compound	symmetry	theory	theoretical electronic band gap [eV]
cotunnite-type CaH2	Pnma	PBE0	4.77